DFT results

TiAl3C3 [P6_3/mmc, No. 194] by r²SCAN => unit cell volume 152.9 Å³, number of formula units Z 2
Ni3Bi2S2 [Pmmn, No. 59] by r2SCAN+rVV10 => unit cell volume (14 atoms) 250.3 Å³
Pb3Hg2Se2Te3 [R3m, No. 160] by PET-OMAD-S (machine-learned potential) => unit cell volume (hexagonal axes, Z = 3) 865.0 Å³, volume per atom 28.83 Å³
VNi2Zn3 [P4/mmm, No. 123] by r²SCAN => unit cell volume 73.08 Å³, number of atoms in the cell 6
rock-salt MgSe [Fm-3m] by MACE-MPA-0 (machine-learned potential) => unit cell volume 166.4 Å³, number of formula units Z 4
InAlS3 [P61] by HSE => unit cell volume (30 atoms) 720.9 Å³, volume per atom 24.03 Å³
Mg2LaNi [Cmcm] by GGA-PBEsol => unit cell volume 345.2 Å³, number of atoms in the cell 16
ZrNbCu2Si4 [P4mm, No. 99] by PET-OMAD-S (machine-learned potential) => unit cell volume (8 atoms) 115.5 Å³, volume per atom 14.44 Å³